Simulation summary

## vacancy-ordered double perovskite MoCs2Cl6
PBE results
net spin moment: 0.2 μB/atom

## orthorhombic gallium indium antimonide (GaInSb2) (C222)
r2SCAN results
volumetric mass density: 6.953 g/cm^3
average distance from each atom to its closest neighbor: 2.903 Å
a: 3.162 Å
b-axis lattice constant: 8.018 Å
length of lattice vector c: 8.065 Å
average distance from the In site to its 6 nearest neighbors: 3.089 Å

## RbNaGeF6 (P3m1)
vdW-DF results
theoretical minimum direct energy gap: 5.143 eV

## rhombohedral barium hafnium selenide (BaHf4Se8) (R-3m)
r2SCAN results
volumetric mass density: 6.37 g/cm^3
signed distance to the hull of all other phases (positive above): -9 meV atom⁻¹
cohesive energy: 5.34 eV atom⁻¹
density of states at the Fermi level: 0.33 per eV per atom

## padmaite (PdBiSe)
r2SCAN results
volumetric mass density: 9.55 g/cm^3
signed distance to the hull of all other phases (positive above): -25 meV atom⁻¹
cohesive energy: 3.38 eV atom⁻¹
expt.: density 9.86 g/cm³ (padmaite)

## monoclinic K6AsI3 (P2_1/c)
PBE results
volumetric mass density: 2.27 g/cm^3
cohesive energy: 2.20 eV atom⁻¹

## orthorhombic potassium indium phosphide (K3InP2) (Ibam)
r2SCAN results
volumetric mass density: 2.58 g/cm^3
cohesive energy: 2.49 eV atom⁻¹
expt.: density 2.58 g/cm³ (orthorhombic, X-ray density)

## tetragonal Sn2SrBrF5 (P4mm)
r2SCAN+rVV10 results
net spin moment: 0.0 μB/atom

## rhombohedral cobalt phosphide (Co9P) (R32)
r2SCAN results
V/N: 11 Å3/atom

## NaPtH3 (Pm-3m)
r2SCAN results
λ⟨ω²⟩ (r2SCAN): 4697 meV²
ω_log (r2SCAN): 99.8 meV

## hexagonal gadolinium copper silicide (GdCuSi) (P6_3/mmc)
PBE results
theoretical band gap: 0.0 eV

## trigonal silver niobium sulfide (AgNb2S4) (P3m1)
rev-vdW-DF2 results
V/N: 19 Å3/atom

## monoclinic W3Nb2S5Se5 (Cm), 2D sheet, layer number N = 1
PET-MAD-S 1.6 (machine-learned potential) results
remark: doubtful: it includes the strain energy of another functional's geometry
cleaving energy: 0.0 J/m^2

## HfSnS4 (C2/m), sheet, 1 layer
PW91 results
surface ionization potential: 6.6 eV

## VOs (Pm-3m)
r2SCAN results
largest local moment: 0.82 Bohr magnetons
magnetisation μ_0M: 0.31 T
magnitude of the spin polarisation P at the Fermi energy: 65 %
energy of the lowest non-ferromagnetic order relative to the ferromagnetic state: 46 meV per magnetic atom

## SnGeC3 (R3m)
MACE-MPA-0 (machine-learned potential) results
minimum optical phonon frequency ω_min at the Γ point (imaginary modes negative): 58.26 1/cm